Simulation summary

Formula & Space group & Method & Result \\
\hline
SrCaNi$_2$P$_2$ & P$\bar{6}$m2 & DFT-r2SCAN & unit cell volume 112.6 Å³; number of formula units Z 1 \\
BaGeH$_3$ & C2 & DFT-HSE06 & unit cell volume 356.6 Å³; number of formula units Z 4 \\
NaCl & P42/mnm & DFT-r2SCAN & unit cell volume (Z = 4) 244.1 Å³ \\
CsAlSe$_2$ & C2/c & DFT-PBEsol & unit cell volume (16 atoms) 532.8 Å³; volume per atom 33.30 Å³ \\
Ga$_4$Al$_2$SbAs$_5$ & C2 & DFT-r2SCAN & unit cell volume 467.7 Å³; number of atoms in the cell 24 \\
LiRuAs & P$\bar{6}$2m & MACE-MPA-0 (machine-learned potential) & unit cell volume (Z = 3) 126.3 Å³ \\
Ba12Ni2Sn3 & I4/mmm & DFT-r2SCAN & unit cell volume 1444 Å³; number of formula units Z 2 \\
TiVMo2N2 & Amm2 & DFT-r2SCAN & unit cell volume 141.5 Å³; number of atoms in the cell 12 \\
SrAgGa$_3$ & Fmm2 & r2SCAN+D4 & unit cell volume (Z = 4) 420.4 Å³ \\
Zr4GaSiC2 & P-6m2 & DFT-r2SCAN & unit cell volume 132.9 Å³; number of atoms in the cell 8 \\
Rb$_3$GaO$_3$ & C2/m & DFT-r2SCAN & unit cell volume (Z = 4) 561.7 Å³ \\
SnTc2O8 & P-3 & vdW-DF3-opt2 & unit cell volume (Z = 1) 204.1 Å³ \\
ZrO(NO2)2 & P21/m & r2SCAN+rVV10 & unit cell volume (Z = 2) 225.6 Å³ \\
potassium hexafluoroplumbate (K$_2$PbF$_6$) & P$\bar{3}$m1 & DFT-r2SCAN & unit cell volume (Z = 1) 143.2 Å³ \\
Ti$_6$Ga$_2$O & P$\bar{3}$m1 & DFT-r2SCAN & unit cell volume (9 atoms) 132.0 Å³; volume per atom 14.66 Å³ \\
ScLaBiFeO$_6$ & R3 & CHGNet 0.3.0 (machine-learned potential) & unit cell volume (hexagonal axes, Z = 3) 398.1 Å³ \\
PdRhTe$_4$ & P2/m & r2SCAN+rVV10 & unit cell volume (6 atoms) 145.9 Å³ \\
Na$_3$VTe$_4$ & R3m & PET-MAD-S 1.6 (machine-learned potential) & unit cell volume (hexagonal axes) 736.7 Å³; number of formula units Z 3; volume per atom 30.70 Å³ \\
naquite (iron monosilicide) & - & DFT-PBEsol & unit cell volume 85.52 Å³; number of formula units Z 4 \\
Pb$_3$SnS$_2$Se$_2$ & Cmmm & DFT-PBEsol & unit cell volume 425.2 Å³; number of atoms in the cell 16 \\
GeNF & P2$_1$3 & DFT-r2SCAN & unit cell volume (Z = 4) 137.0 Å³; volume per atom 11.42 Å³ \\
Ca$_6$SO$_2$F$_6$ & P$\bar{3}$1m & r2SCAN+D3(BJ)-ATM & unit cell volume (Z = 1) 220.7 Å³ \\
hexagonal gallium nitride & - & DFT-r2SCAN & unit cell volume 45.48 Å³; number of atoms in the cell 4 \\
WC-type molybdenum monocarbide & - & MACE-MPA-0 (machine-learned potential) & unit cell volume (Z = 1) 20.56 Å³ \\
TbNb$_2$Al$_4$ & I4/mmm & DFT-r2SCAN & unit cell volume 259.8 Å³; number of atoms in the cell 14 \\
silicon (Si) & P$\bar{6}$2m & LAK & unit cell volume 122.0 Å³; number of atoms in the cell 9 \\
AlGa3TiO8 & Cm & DFT-PBEsol & unit cell volume (26 atoms) 283.4 Å³ \\
BaAg2GeSe4 & I222 & r2SCAN+rVV10 & unit cell volume 421.8 Å³; number of formula units Z 2 \\
BaAg$_2$Tl & C2/m & DFT-PBEsol & unit cell volume (Z = 4) 448.0 Å³ \\
Y$_4$Al$_2$SnPbSi$_4$ & P$\bar{1}$ & AM05 & unit cell volume 250.9 Å³; number of atoms in the cell 12 \\
KInTe2 & I4/mcm & DFT-PBE & unit cell volume (Z = 4) 582.9 Å³ \\
Cd$_3$SeTe$_2$ & P$\bar{4}$m2 & DFT-r2SCAN & unit cell volume 396.2 Å³; number of atoms in the cell 12 \\